{"formula": "NaNiRuO₄", "sg": "Pm", "xc": "r2SCAN+U", "magnetic moment [μB per atom]": 0.0}
{"formula": "B1 AgCl", "xc": "HSEsol", "formation enthalpy [eV/atom]": -0.6, "experiment": "formation enthalpy -127.1 kJ/mol, or -0.6587 eV/atom (chlorargyrite, 298.15 K)"}
{"formula": "OsGa₂", "sg": "Fddd", "xc": "r2SCAN", "formation enthalpy [eV/atom]": -0.2}
{"formula": "NaNbB₂O₆", "sg": "R-3", "case": "temperature: 300, grain: 20", "xc": "Boltzmann equation in PET-MAD, on a structure that the potential relaxed and DFT didn't", "coherence fraction κ_C/κ_L at 300 K (MLIP, BTE) [%]": 6, "4ph share of the total scattering rate of heat-carrying phonons at 300 K (phonon BTE with an ML potential) [%]": 13, "Λ_50 at 300 K (phonon BTE, MLIP) [nm]": 18.3, "κ_l,avg (grain size 20 nm, 300 K, MLIP-BTE) [W/mK]": 2.9}